With r2SCAN+rVV10, we obtain for a-In33Si5.8O61.2 (remark: a learned potential made the glass; this method failed its lab check; its conductivities tend to be low) a Allen-Feldman thermal conductivity at 300 K of 0.712 W/(m K) and a thermal diffusivity at 300 K of 0.298 mm²/s.
Calculations on Ga4BiSb3 (I4mm) with r2SCAN+D3(BJ) (remark: doubtful: it relaxed to a cell whose proportions differ from the given one's by over 8%) yield a volume of 26.2 Å³/atom.
With r²SCAN, we obtain for Ca2CuAuP2 (P-6m2, hexagonal) a states at Fermi level with spin-orbit coupling of 0.08 per eV per atom.
Calculations on interstitial O in BiBO3 (P21/c) with r2SCAN with HSE06 band edges (remark: further charges may be stable) yield a unpaired electrons (charge 0) of 0.00, a unpaired electrons (charge -1) of 1 and a unpaired electrons (charge -2) of 0.00.